Computed values

r2SCAN+U predicts that Rb2BaNp2O7 [I4/mmm, No. 139] has an average volume of rubidium atoms by Bader partitioning of 26.5 Å3, an average volume of barium atoms by Bader partitioning of 23.1 Å3, an average volume of neptunium atoms by Bader partitioning of 15.0 Å3 and an average volume of oxygen atoms by Bader partitioning of 15.7 Å3.
r2SCAN+rVV10 gives C31H32BrN3O3 [P1] a distance to the convex hull of 206 meV per atom, a cohesive energy E_c of 4.93 eV per atom and a density of 1.47 g/cc.
r2SCAN meta-GGA predicts that IrSbS3 [Pnma] has a ΔE_f of -0.43 eV per atom.
As measured, unstrained GeS2 (phase not stated) has a band gap of 3.4 eV. rVV10 gives GeS2 [P21/c, No. 14] (with the lattice vectors of SiS2) a calculated band gap of 1.69 eV.
GAM predicts that a (110)-oriented V3Ir surface [Fm-3m, No. 225] (t_film = 6.3 Å) has a vacuum work function of 4.50 eV.
r2SCAN+rVV10 predicts that Hf–La–Zr–O–N glass (15.3 at.% Hf, 13.8 at.% La, 9.2 at.% Zr, 46.3 at.% O and 15.4 at.% N) (remark: a learned potential made the glass) has a harmonic c_V at 100 K of 0.141 J/g·K, a harmonic c_V at 150 K of 0.204 J/g·K, a harmonic c_V at 200 K of 0.250 J/g·K, a harmonic c_V at 250 K of 0.283 J/g·K, a harmonic c_V at room temperature of 0.307 J/g·K and a harmonic c_V at 400 K of 0.337 J/g·K.
r2SCAN meta-GGA predicts that Sc4CCl5 [C2/m, No. 12] has a Sc-3d N(E_F) per eV per Sc atom of 0.88, a C-2p N(E_F) per eV per C atom of 0.052 and a Cl-3p N(E_F) per eV per Cl atom of 0.046.
r2SCAN meta-GGA gives Cr2MnGeN [I4/mcm, No. 140] a total magnetic moment per atom of 0.20 μB/atom.
HSE06 hybrid DFT gives Ta2SnO6 [C2/c] (-2% uniaxial strain along [010]) a calculated direct band gap of 3.093 eV, an E(ε) − E(0) of 2.492 meV per atom and a stress along the uniaxial loading direction (positive for tension) of -3.009 GPa.
r2SCAN meta-GGA gives NpPu6O12 [R-3] a mean atomic volume of 15.2 Å^3/atom.
r2SCAN+rVV10 gives C18H26N2O20Yb2 [P-1, No. 2] a magnitude of the Yb spin magnetic moment with spin-orbit coupling of 0.88 Bohr magnetons and a net spin moment with SOC of 0.91 μB per formula unit.
HSE06 hybrid DFT gives MgTi3V5O16 [P1, No. 1] a maximum absolute site-projected moment within V spheres of 1.49 Bohr magnetons.